DFT results

| Formula | Symmetry | Theory | DOS at E_F with SOC [per eV per atom] |
|---|---|---|---|
| YSnGe | #63 | r²SCAN | 0.40 |